1. GaAlN2 (space group No. 166): r²SCAN unit cell volume (hexagonal axes) 105.9 Å³, number of atoms in the cell 12, volume per atom 8.823 Å³
2. Zn3BeSe4 (space group No. 215): GGA-PBEsol unit cell volume (8 atoms) 167.0 Å³
3. ZrTeFI (space group No. 160): LDA unit cell volume (hexagonal axes) 278.9 Å³, number of atoms in the cell 12
4. Ti8Si3N10 (space group No. 160): r²SCAN unit cell volume (hexagonal axes) 653.3 Å³, number of formula units Z 3
5. Co2Na3SiO6 (space group No. 12): r²SCAN unit cell volume (Z = 2) 235.0 Å³
6. Al3GaCo4 (space group No. 47): PET-OMat-S (machine-learned potential) unit cell volume 93.42 Å³, number of formula units Z 1
7. GeBrCl4 (space group No. 1): r2SCAN+D4 unit cell volume (12 atoms) 368.5 Å³, volume per atom 30.71 Å³
8. GaInP2 (space group No. 31): GFN1-xTB (tight binding) unit cell volume 192.6 Å³, number of formula units Z 2
9. Zn2RuCa (space group No. 123): GGA-PBEsol unit cell volume 67.41 Å³, number of formula units Z 1
10. Pb4SnGe5 (space group No. 160): LDA unit cell volume (hexagonal axes, 30 atoms) 867.3 Å³
11. CdPbTe2 (space group No. 166): GGA-PBEsol unit cell volume (hexagonal axes, Z = 3) 360.4 Å³
12. TbPr3O6 (space group No. 148): r²SCAN unit cell volume (hexagonal axes, 60 atoms) 1030 Å³
13. GaNi4Ge3 (space group No. 229): r2SCAN+rVV10 unit cell volume 196.2 Å³, number of formula units Z 2
14. Ta2WCo3Ga2As (space group C222): r²SCAN unit cell volume (36 atoms) 538.2 Å³
15. Ba2HgS5 (space group Pnma): revTPSS unit cell volume 891.2 Å³, number of formula units Z 4
16. AgTlRb2F6 (space group No. 225): HSE unit cell volume (40 atoms) 762.8 Å³